First-principles data

- NiMgH3 [Pm-3m]: r²SCAN formation energy -0.19 eV/atom
- IrZnBa2O6 [Fm-3m]: r²SCAN net magnetic moment 0.00 μB/atom
- alpha-Sr2V2O7 [P-1]: r²SCAN static dielectric constant 10.5
- natrite (sodium carbonate): MACE-MPA-0 (machine-learned potential) formation energy -1.89 eV/atom; vs experimental value: formation enthalpy -1135.3 kJ/mol (298 K)
- BiTeIO6 [P2_1]: r²SCAN+rVV10 formation energy -0.90 eV/atom
- TaO2I [Cmcm]: r²SCAN formation energy -2.35 eV/atom
- FeHgI4 [I222]: r²SCAN+U+rVV10 net magnetic moment 0.00 μB/atom
- ZnNi3B2 [P6_222]: r²SCAN density 7.64 g/cm³, energy above competing phases 44 meV/atom, cohesive energy 4.88 eV/atom, states at Fermi level 0.23 per eV per atom
- 8H-Nb3Ba4LiO12: r²SCAN+rVV10 net magnetic moment 0.00 μB/atom
- HgLiCsCl4 [Ama2]: r²SCAN+rVV10 volume 31.2 Å³/atom
- HfNb3N4 [Imm2], neutral Nb-on-Hf antisite, 32-atom cell, from the pure elements: GGA-PBEsol formation energy 1.05 eV
- CdAgLaAs2 [P3m1]: HSE06 with spin-orbit coupling excess of the least direct gap over the band gap by HSE06 with spin-orbit coupling 0.02 eV, narrowing of HSE06's band gap by spin-orbit coupling 0.10 eV
- TaB2Se4 [P3m1]: GGA-PBE density 5.83 g/cm³, energy above competing phases -11 meV/atom, cohesive energy 4.87 eV/atom, states at Fermi level 0.41 per eV per atom
- CdTi2 [I4/mmm], -0.8% (001) biaxial strain: r²SCAN density of states within about 0.2 eV of the Fermi level 0.527 states/eV per atom, mean Fermi velocity 3.142 10⁵ m/s, Drude plasma energy (mean over directions) 3.465 eV, Drude plasma energy (in the basal plane) 3.636 eV, Drude plasma energy (along c) 3.095 eV, resistivity times mean free path, ρλ (mean over directions) 17.79 10⁻¹⁶ Ω m²
- Rb3CuSi4 [Pmmn]: r²SCAN+rVV10 formation energy -0.12 eV/atom
- aluminum oxyiodide (AlOI) [Pca2_1]: HSE06 with spin-orbit coupling calculated band gap 2.51 eV
- Al4Ga2Pt3 [P-3m1], (0001) facet: r²SCAN barrier to splitting gaseous H2 in r2SCAN 0.67 eV, transition-state energy for splitting H2 in r2SCAN 0.67 eV
- Hg3S3O4 [Cm]: the Bethe-Salpeter equation (on r²SCAN's bands) binding energy of the lowest singlet exciton by the Bethe-Salpeter equation 0.494 eV, height of the lowest singlet exciton above the lowest triplet 13.4 meV
- ScAl2N3 [R3m]: the Bethe-Salpeter equation (on r²SCAN's bands) binding energy of the lowest singlet exciton by the Bethe-Salpeter equation 0.507 eV, height of the first bright exciton above the lowest singlet 63 meV, separation of the lowest singlet from the first that isn't dark 63 meV, total oscillator strength of the first bright exciton 2.08 per nm³, best-polarised oscillator strength of the first bright exciton 3.1 per nm³, height of the lowest singlet exciton above the lowest triplet 80.8 meV
- CeMnNi4 [F-43m]: r²SCAN volume 13.8 Å³/atom
- LiPS4 [C2/m], gap: HSE06, wavelength: 589, thickness: 500: r²SCAN+rVV10 with independent particles and HSE06's gap electronic permittivity by independent particles 4.53
- Y2CI2 [R-3m]: r²SCAN+D4, averaged at 300 K mean hole mass 0.79 mₑ
- BeThN2 [Cmc21]: r²SCAN electronic permittivity 6.68
- rock-salt scandium monoxide: GGA-PBE density 4.53 g/cm³, cohesive energy 6.50 eV/atom, states at Fermi level 0.47 per eV per atom